r2SCAN+SOC run on SeS in No. 5, holes finished: Seebeck coefficient S at T = 600 K and doping concentration 1e+18 cm⁻³ = 691 μV/K, Seebeck coefficient S at T = 600 K and doping concentration 1e+19 cm⁻³ = 494 μV/K, Seebeck coefficient S at T = 600 K and doping concentration 1e+20 cm⁻³ = 300 μV/K, Seebeck coefficient S at T = 600 K and doping concentration 1e+21 cm⁻³ = 137 μV/K
DFT (r2SCAN) run on La2PtCu intermetallic in No. 26 finished: average volume per atom = 25.1 Å3/atom
DFT (r2SCAN) run on KSbO2 in No. 15, temp. 300 K finished: lattice contribution to the thermal conductivity = 2.0 W/m·K, isotope-pure lattice thermal conductivity (LTC) = 2.0 W/m·K, lattice thermal conductivity at a grain size of 100 nm = 1.5 W/m·K, thermal diffusivity of the lattice = 1.1 mm²/s, isochoric volumetric heat capacity = 1.86 MJ/(m³ K), heat-capacity-weighted phonon–phonon linewidth in per cent of frequency = 4.8
r2SCAN+rVV10 and r2SCAN run on Sr2SiSe2S2 in No. 11 finished: Fröhlich α (electrons) = 3.46, electron polaron stabilization energy = 67 meV, m*_pol (electron) = 1.6 mₑ, dimensionless Fröhlich hole–phonon coupling constant = 3.27, binding energy of the hole polaron = 68 meV, effective LO phonon energy ħω_LO = 19 meV
DFT (r2SCAN) run on NbV4W intermetallic in No. 216 finished: ρ = 9.135 g/cm^3, ⟨dNN⟩ = 2.633 Å, unit-cell parameter a = 7.043 Å, mean bond length between the Nb site and its 16 nearest neighbours = 2.952 Å
vdW-DF2 run on antimonselite (Sb2Se3) finished: E_form = -0.24 eV per atom [observed: formation enthalpy = -0.265 eV/atom (298 K, high-temperature calorimetry)]
PET-OMat-S (machine-learned potential) run on CoIn8 intermetallic in No. 189 finished: average volume per atom = 24.5 Å3/atom
r2SCAN+rVV10 shifted to the HSE06 gap run on Ba2CaSe3 in P-3m1 finished: direct absorption onset at α = 1 μm⁻¹ = 3.18 eV, calculated offset of the absorption onset above the band gap = 0.48 eV, direct absorption onset at α = 10 μm⁻¹ = 3.35 eV, direct absorption coefficient at 589 nm = 0.00 per μm, photovoltaic efficiency limit of a 0.5 μm film from direct optical transitions = 2.4 %
hybrid DFT (HSE06) run on Ce5Li5Si4N12 in No. 117 finished: calculated band-gap energy = 2.36 eV
hybrid DFT (HSE06) run on C3H9SBr in No. 11 finished: calculated minimum direct energy gap = 5.54 eV, bandgap calculated with spin–orbit coupling (SOC) = 5.39 eV
DFT (r2SCAN) run on Ca2PdAl3 intermetallic in No. 194 finished: perceptual lightness L* = 79, CIELAB a* = 1, b* coordinate in CIELAB colour space = -2, chroma C* = 2
DFT (r2SCAN) run on Na3Mn3CrSe8 (sodium manganese chromium selenide) in No. 166 finished: average volume per atom = 22.2 Å3/atom
DFT (r2SCAN) run on La5Sn3Cl (lanthanum tin chloride) in No. 193 finished: ε′(633 nm) = 6.6, ε2 at 633 nm = 14
DFT (r2SCAN) run on Pt7Ge2Sb in No. 139 finished: ⟨q_Bader⟩(Pt) = -0.39 e, ⟨q_Bader⟩(Ge) = 0.87 e, ⟨q_Bader⟩(Sb) = 1.01 e
DFT (r2SCAN) run on Li2VTeO6 in Pnn2 finished: effective mass of holes in the b direction = 21 mₑ, mh* along c = 29 mₑ
DFT (r2SCAN) run on PrPdZn intermetallic in No. 189 finished: vib. free energy (50 K) = 18 meV atom⁻¹, vib. free energy (100 K) = 11 meV atom⁻¹, vib. free energy (200 K) = -18 meV atom⁻¹, vib. free energy (298 K) = -58 meV atom⁻¹, vib. free energy (600 K) = -227 meV atom⁻¹, vib. free energy (1000 K) = -511 meV atom⁻¹
DFT (r2SCAN) run on CaHf2Ni9 intermetallic in No. 166 finished: calcium 3d density of states at the Fermi energy per eV per calcium atom = 0.23, hafnium 5d density of states at the Fermi energy per eV per hafnium atom = 0.51, nickel 3d density of states at the Fermi energy per eV per nickel atom = 0.77
r2SCAN with HSE06 band edges run on Sc2ZnS4 thiospinel, substitutional Li impurity at the Zn site (LiZn), optimal growth conditions for forming the defect finished: formation energy with the Fermi level at midgap = 0.41 eV
r2SCAN+U run on Ca2MnNbO6 (calcium manganese niobium oxide) in No. 11 finished: elastic constant C46 = 5.0 GPa
DFT (r2SCAN) run on La2NiPt3Ga4 intermetallic in No. 115 finished: average Bader volume of La = 21.2 Å^3, average Bader volume of Ni = 15.9 Å^3, average Bader volume of Pt = 24.8 Å^3, average Bader volume of Ga = 14.6 Å^3
PET-OMAD-S (machine-learned potential) run on CdScS2 (cadmium scandium sulfide) in No. 166 finished: K0 = 61 GPa
DFT (r2SCAN) run on Zr2NbFe5B2 (zirconium niobium iron boride) in No. 127 finished: ⟨q_Bader⟩(Zr) = 1.57 e, ⟨q_Bader⟩(Nb) = 0.86 e, ⟨q_Bader⟩(Fe) = -0.49 e, ⟨q_Bader⟩(B) = -0.78 e
r2SCAN+rVV10 run on Fm-3m Ir(111) on R-3m SrZrN2(10-14) finished: shortest distance across the interface = 2.10 Å, interface dipole potential = 3.08 eV
DFT (r2SCAN) run on PtVS2 (platinum vanadium sulfide) in No. 194 finished: average volume per atom = 15.5 Å3/atom
DFT (PBEsol) run on Mg2Pd3As2 (magnesium palladium arsenide) in No. 12, neutral vacancy on the As sublattice (VAs), supercell of 28 atoms finished: DOS near EF (about ±0.4 eV) = 0.383 states/eV per atom
PET-OMat-S+D3(BJ) (machine-learned potential) run on HP-Bi2O3 in P31c finished: lowest ω_opt(Γ) (< 0 if imaginary) = 46.85 cm^-1
DFT (PBEsol) run on HfCaGeO5 in No. 15, (001) biaxial strain, ε = +3% finished: lowest ω_opt(Γ) (< 0 if imaginary) = 41.76 cm^-1, average ε∞ = 3.826, mean long-wavelength refractive index = 1.956
DFT (r2SCAN) run on TaAu3 in P-6m2 finished: N(EF) with SOC = 0.43 per eV per atom
r2SCAN+rVV10 run on Fm-3m NaF(100) on P42/mmc PtS(001), fit 2 finished: ideal work of separation (W_sep) = 0.202 J/m2, shortest distance across the interface = 2.88 Å, interface dipole potential = -0.0118 eV
HISS run on Ru3Rh intermetallic in No. 25 finished: calculated band-gap energy = 0.00 eV
DFT (r2SCAN) run on Rh2ZrIn intermetallic in No. 225 finished: volume-normalized absorption cross section of a small nanosphere in water (400–700 nm) = 9.9 μm²/μm³, volume-normalized absorption cross section of a small nanosphere in water (700–1350 nm) = 5.7 μm²/μm³
r2SCAN+rVV10 run on BiAg2GeSe4 in No. 31 finished: N(EF) with SOC = 0.22 per eV per atom